Simulation summary

Q: What does HSE06 give for Ba2AlNbO6 (Fm-3m)?
A: The unit cell volume (Z = 4) is 502.4 Å³.

Q: What does r2SCAN give for PdBF5 (#4)?
A: The conventional cell volume (14 atoms) is 210.1 Å³.

Q: What does HSE06 give for Cd3Mg3S4Se2 (#156)?
A: The cell volume is 302.9 Å³, the number of atoms in the cell is 12 and the volume per atom is 25.24 Å³.

Q: What does vdW-DF2 give for SrBaAsI (#160)?
A: The unit cell volume (hexagonal axes) is 499.9 Å³, the number of atoms in the cell is 12 and the volume per atom is 41.66 Å³.

Task: estimate the r²SCAN+D3(BJ) result for WV2S2Se4 (P3m1).
Answer: volume of the unit cell 180.0 Å³, number of atoms in the cell 9 and volume per atom 20.00 Å³

Q: What does PBEsol give for Ni2Co5Mn3 (#156)?
A: The volume of the conventional unit cell is 101.8 Å³, the number of formula units Z is 1 and the volume per atom is 10.18 Å³.

Q: What does rev-vdW-DF2 give for SnSb2Te4 (#166)?
A: The unit cell volume (hexagonal axes, 21 atoms) is 684.1 Å³.

Q: What does PET-MAD-S 1.6 (machine-learned potential) give for zinc blende lead telluride (#216)?
A: The cell volume (Z = 4) is 384.9 Å³ and the volume per atom is 48.11 Å³.

Task: estimate the r2SCAN result for AlMnSi2 (#51).
Answer: volume of the conventional unit cell 226.9 Å³ and number of atoms in the cell 16

Task: estimate the PBEsol result for Ir5TiP (#123).
Answer: cell volume (7 atoms) 99.14 Å³

Task: estimate the r2SCAN result for RhLaSi (#198).
Answer: unit-cell volume (12 atoms) 261.1 Å³

Q: What does r²SCAN0 give for RaLiCl3 (#62)?
A: The cell volume is 500.6 Å³ and the number of formula units Z is 4.